At the DFT code (PBE) level, the copper (111) facet at a temperature of 150 °C, a pressure of 100 Pa and a strain of −1% (remark: counted from water less hydrogen) shows an energy of adsorbed oxygen of 1.02 eV.

At the VASP (RPBE) level, Os(0001), 400 °C, 100 Pa (remark: counted from water less hydrogen) shows an energy of adsorbed oxygen of 0.07 eV.